{"formula": "calcium digermanide", "sg": "Cmmm", "xc": "DFT (PBEsol)", "unit-cell volume (Z = 2) [Å³]": 137.5}